compound, symmetry, method, remark, result
ilmenite-type NbLiO3, -, GGA-PBE, -, cell volume V (hexagonal axes) 343.3 Å³; number of atoms in the cell 30
Ir2TbGe2, No. 129, r²SCAN, -, unit cell volume 177.3 Å³; number of formula units Z 2; volume per atom 17.73 Å³
HgLi2GeS3Se, No. 9, r²SCAN, -, unit-cell volume 717.5 Å³; number of atoms in the cell 32
CuLi2, No. 160, PET-OMAD-S (machine-learned potential), -, "cell volume V (hexagonal axes, Z = 3) 124.1 Å³"
PbCo8Mn4Sb3, No. 221, SevenNet-0 (machine-learned potential), -, cell volume (Z = 1) 219.2 Å³
Mg2NiTa2O8, C2/c, r²SCAN, -, cell volume V 566.8 Å³; number of formula units Z 4; volume per atom 10.90 Å³
Pd2PtCo3O6, C2/m, r²SCAN, -, volume of the unit cell (Z = 2) 245.5 Å³; volume per atom 10.23 Å³
Pd9Fe7, No. 139, HSE, not the ground state, unit cell volume 469.9 Å³; number of formula units Z 2
HfIn2SiO7, No. 8, SevenNet-l3i5+D3(BJ) (machine-learned potential), -, conventional cell volume (Z = 2) 301.3 Å³; volume per atom 13.69 Å³
fluorite-type CoSi2, Fm-3m, GGA-PBE, -, volume of the conventional unit cell (Z = 4) 153.9 Å³
Sn2Hf3Ca3C2, No. 115, PET-MAD-S 1.6 (machine-learned potential), -, cell volume V (Z = 1) 206.3 Å³
NiIrTi2Si2, No. 11, r²SCAN, -, volume of the unit cell (Z = 2) 164.7 Å³